Formula & Space group & Method & Result \\
\hline
intermetallic RuIr & Pmma & DFT-PBEsol & unit cell volume 54.77 Å³; number of formula units Z 2 \\
MgCd$_{2}$GeTe$_{2}$Se$_{2}$ & P3m1 & r2SCAN+rVV10 & unit cell volume 222.8 Å³; number of atoms in the cell 8 \\
calcium gallium niobium fluoride Ca$_{7}$GaNb$_{8}$F$_{48}$ & P-1 & DFT-r2SCAN & unit cell volume 1187 Å³; number of atoms in the cell 64 \\
Ge$_{5}$Te$_{6}$ & R-3m & DFT-HSE06 & unit cell volume (hexagonal axes, Z = 3) 911.8 Å³ \\